Computed values

largely disordered Ti3Ni/amorphous ZrO2, interfacial oxygen 4.5 nm⁻² by r²SCAN (remark: a learned potential made the glass; this method failed its lab check) → effective work function (EWF) 3.601 eV
AlIr/amorphous SiO2 by r²SCAN (remark: a learned potential made the glass) → effective work function (EWF) 4.144 eV, work function of the separated electrode 4.287 eV, unrelaxed W_ad 1.166 J m⁻²
Sr on amorphous HfO2 by r²SCAN (remark: a learned potential made the glass; this method failed a lab check: effective work function on HfO₂) → effective work function (EWF) 3.199 eV
Ba3Zr/amorphous ZrO2 by r²SCAN (remark: a learned potential made the glass; this method failed a lab check: effective work function on HfO₂) → effective work function (EWF) 3.53 eV
Ru3Ta on amorphous ZrO2 by r²SCAN (remark: a learned potential made the glass; this method failed a lab check: effective work function on HfO₂) → effective work function (EWF) 4.30 eV
crystalline Os3Ta on amorphous Al2O3 by r²SCAN (remark: a learned potential made the glass; this method failed its lab check) → effective work function (EWF) 4.725 eV
Tc3Sc on amorphous Al2O3 by r²SCAN (remark: a learned potential made the glass; this method failed a lab check: effective work function on HfO₂) → effective work function (EWF) 3.84 eV
Tc3Ru/amorphous HfO2 by r²SCAN (remark: a learned potential made the glass; this method failed a lab check: effective work function on HfO₂) → effective work function (EWF) 4.168 eV
Cu3W on amorphous ZrO2 by r²SCAN (remark: a learned potential made the glass; this method failed a lab check: effective work function on HfO₂) → effective work function (EWF) 4.04 eV
Sc3Bi on amorphous Al2O3 by r²SCAN (remark: a learned potential made the glass; this method failed a lab check: effective work function on HfO₂) → effective work function (EWF) 3.28 eV
AgCo/amorphous Al2O3 by r²SCAN (remark: a learned potential made the glass; this method failed a lab check: effective work function on HfO₂) → effective work function (EWF) 4.083 eV
crystalline NbAlN2/amorphous HfSiO4, interfacial oxygen 7 nm⁻² by r²SCAN (remark: a learned potential made the glass; this method failed its lab check) → effective work function (EWF) 4.959 eV
crystalline AuW/amorphous Al2O3, interfacial oxygen 4.5 nm⁻² by r²SCAN (remark: a learned potential made the glass; this method failed its lab check) → effective work function (EWF) 5.061 eV
crystalline Mo3WN4/amorphous HfO2, interfacial oxygen 2 nm⁻² by r²SCAN (remark: a learned potential made the glass; this method failed its lab check) → effective work function (EWF) 4.604 eV
Au3Ir on amorphous SiO2 by r²SCAN (remark: a learned potential made the glass) → effective work function (EWF) 4.814 eV, work function of the separated electrode 5.088 eV, unrelaxed W_ad 0.127 J m⁻²
RuZn on amorphous Al2O3 by r²SCAN (remark: a learned potential made the glass; this method failed a lab check: effective work function on HfO₂) → effective work function (EWF) 3.856 eV
crystalline Hf3AlC4/amorphous HfSiO4, interfacial oxygen 2 nm⁻² by r²SCAN (remark: a learned potential made the glass; this method failed its lab check) → effective work function (EWF) 3.876 eV
Zr3Ni on amorphous HfO2 by r²SCAN (remark: a learned potential made the glass; this method failed a lab check: effective work function on HfO₂) → effective work function (EWF) 3.50 eV
crystalline TaWN2/amorphous HfO2, interfacial oxygen 7 nm⁻² by r²SCAN (remark: a learned potential made the glass; this method failed its lab check) → effective work function (EWF) 4.720 eV
Os/amorphous ZrO2 by r²SCAN (remark: a learned potential made the glass; this method failed a lab check: effective work function on HfO₂) → effective work function (EWF) 4.46 eV
Ta3Ni on amorphous HfO2 by r²SCAN (remark: a learned potential made the glass; this method failed a lab check: effective work function on HfO₂) → effective work function (EWF) 3.848 eV
crystalline HfC/amorphous HfO2, interfacial oxygen 2 nm⁻² by r²SCAN (remark: a learned potential made the glass; this method failed its lab check) → effective work function (EWF) 5.389 eV
CuPt/amorphous Al2O3 by r²SCAN (remark: a learned potential made the glass; this method failed a lab check: effective work function on HfO₂) → effective work function (EWF) 4.931 eV
AuSn/amorphous Al2O3 by r²SCAN (remark: a learned potential made the glass; this method failed a lab check: effective work function on HfO₂) → effective work function (EWF) 4.236 eV